MgCd2ZnTe4 (I-4) was studied in r2SCAN and r2SCAN+rVV10 (remark: signs depend on the cell's orientation), where its Pockels coefficient (r63) equals 4.26 pm/V, its Pockels coefficient (r41) equals 4.03 pm/V, its Pockels coefficient (r51) equals 0.14 pm/V and its Pockels coefficient (r13) equals 0.11 pm/V. Within r2SCAN, Bi4MgO8 (P1) (remark: signs depend on the cell's orientation) is found to have a Pockels coefficient (r62) of -2.41 pm/V, a Pockels coefficient (r41) of -1.99 pm/V, a Pockels coefficient (r52) of -1.61 pm/V, a Pockels coefficient (r21) of 1.45 pm/V, a Pockels coefficient (r53) of -1.31 pm/V and a Pockels coefficient (r12) of -1.24 pm/V. CeHf3O8 (P1) was studied in r2SCAN (remark: signs depend on the cell's orientation), where its Pockels coefficient (r53) equals 0.56 pm/V, its Pockels coefficient (r41) equals 0.44 pm/V, its Pockels coefficient (r63) equals 0.37 pm/V, its Pockels coefficient (r52) equals 0.28 pm/V, its Pockels coefficient (r42) equals -0.14 pm/V and its Pockels coefficient (r23) equals 0.06 pm/V. RbCa(CO3)F (P-62m) was studied in r2SCAN (remark: signs depend on the cell's orientation), where its Pockels coefficient (r11) equals -2.12 pm/V. Within r2SCAN, RbOH (Cmc21) (remark: signs depend on the cell's orientation) is found to have a Pockels coefficient (r23) of 1.99 pm/V, a Pockels coefficient (r13) of 1.41 pm/V, a Pockels coefficient (r42) of 0.86 pm/V, a Pockels coefficient (r33) of 0.71 pm/V and a Pockels coefficient (r51) of -0.44 pm/V. Within r2SCAN, GeSiON2 (P21) (remark: signs depend on the cell's orientation) is found to have a Pockels coefficient (r63) of 0.11 pm/V and a Pockels coefficient (r41) of 0.06 pm/V. MgHgS2 (P3m1) was studied in r2SCAN (remark: signs depend on the cell's orientation), where its Pockels coefficient (r22) equals 6.71 pm/V, its Pockels coefficient (r33) equals 2.66 pm/V, its Pockels coefficient (r13) equals -2.43 pm/V and its Pockels coefficient (r51) equals -2.21 pm/V. ZnSnAsP (Cc) was studied in r2SCAN (remark: signs depend on the cell's orientation), where its Pockels coefficient (r62) equals -0.09 pm/V, its Pockels coefficient (r53) equals 0.07 pm/V, its Pockels coefficient (r31) equals 0.03 pm/V and its Pockels coefficient (r21) equals 0.01 pm/V. AgCuAl2Te4 (I-42m) was studied in r2SCAN and r2SCAN+rVV10 (remark: signs depend on the cell's orientation), where its Pockels coefficient (r63) equals 2.35 pm/V and its Pockels coefficient (r41) equals 2.33 pm/V. Within r2SCAN, zinc blende ZnSe (F-43m) (remark: signs depend on the cell's orientation) is found to have a Pockels coefficient (r41) of -2.49 pm/V. Within r2SCAN and r2SCAN+rVV10, SrSe3 (P-421m) (remark: signs depend on the cell's orientation) is found to have a Pockels coefficient (r63) of 1.69 pm/V and a Pockels coefficient (r41) of 0.49 pm/V. Within r2SCAN, Zn3In2O6 (R3m) (remark: signs depend on the cell's orientation) is found to have a Pockels coefficient (r33) of 7.04 pm/V, a Pockels coefficient (r13) of 2.66 pm/V, a Pockels coefficient (r51) of -0.65 pm/V and a Pockels coefficient (r22) of 0.08 pm/V. Ca3SiO5 (P63mc) was studied in r2SCAN (remark: signs depend on the cell's orientation), where its Pockels coefficient (r33) equals 1.90 pm/V, its Pockels coefficient (r13) equals -0.81 pm/V and its Pockels coefficient (r51) equals -0.52 pm/V. Within r2SCAN, InGa3N4 (P3m1) (remark: signs depend on the cell's orientation) is found to have a Pockels coefficient (r13) of -1.09 pm/V, a Pockels coefficient (r51) of -0.91 pm/V, a Pockels coefficient (r22) of 0.48 pm/V and a Pockels coefficient (r33) of 0.16 pm/V. Within r2SCAN, B2AsP (P-4m2) (remark: signs depend on the cell's orientation) is found to have a Pockels coefficient (r13) of 0.29 pm/V and a Pockels coefficient (r51) of 0.28 pm/V. Lu3Y5O12 (P1) was studied in r2SCAN (remark: signs depend on the cell's orientation), where its Pockels coefficient (r32) equals 0.16 pm/V, its Pockels coefficient (r11) equals -0.12 pm/V, its Pockels coefficient (r43) equals 0.08 pm/V, its Pockels coefficient (r13) equals -0.08 pm/V, its Pockels coefficient (r31) equals 0.07 pm/V and its Pockels coefficient (r62) equals 0.06 pm/V. half-Heusler VCoGe was studied in r2SCAN (remark: signs depend on the cell's orientation), where its Pockels coefficient (r41) equals -1.76 pm/V. Within r2SCAN, CuAlTeSe (Cc) (remark: signs depend on the cell's orientation) is found to have a Pockels coefficient (r11) of 0.62 pm/V, a Pockels coefficient (r62) of 0.44 pm/V, a Pockels coefficient (r21) of 0.28 pm/V and a Pockels coefficient (r33) of -0.12 pm/V. Within r2SCAN, CdZn4O5 (I-4m2) (remark: signs depend on the cell's orientation) is found to have a Pockels coefficient (r13) of -5.85 pm/V and a Pockels coefficient (r51) of -5.09 pm/V. Within r2SCAN and r2SCAN+rVV10, Mg2TeSe (R3m) (remark: signs depend on the cell's orientation) is found to have a Pockels coefficient (r13) of 0.57 pm/V, a Pockels coefficient (r22) of 0.46 pm/V, a Pockels coefficient (r51) of 0.39 pm/V and a Pockels coefficient (r33) of -0.35 pm/V. half-Heusler NbIrGe was studied in r2SCAN (remark: signs depend on the cell's orientation), where its Pockels coefficient (r41) equals -1.71 pm/V. Within r2SCAN, Ba2HfTiO6 (P4mm) (remark: signs depend on the cell's orientation) is found to have a Pockels coefficient (r51) of 10.6 pm/V, a Pockels coefficient (r33) of 4.40 pm/V and a Pockels coefficient (r13) of 3.35 pm/V. Within r2SCAN, MgCd2S3 (Imm2) (remark: signs depend on the cell's orientation) is found to have a Pockels coefficient (r13) of 2.43 pm/V, a Pockels coefficient (r51) of 2.43 pm/V, a Pockels coefficient (r42) of -2.24 pm/V, a Pockels coefficient (r23) of -2.12 pm/V and a Pockels coefficient (r33) of 0.05 pm/V. Ti3TeO8 (P1) was studied in r2SCAN (remark: signs depend on the cell's orientation), where its Pockels coefficient (r13) equals 0.58 pm/V, its Pockels coefficient (r52) equals 0.41 pm/V, its Pockels coefficient (r63) equals -0.31 pm/V, its Pockels coefficient (r62) equals -0.28 pm/V, its Pockels coefficient (r33) equals -0.08 pm/V and its Pockels coefficient (r61) equals -0.03 pm/V.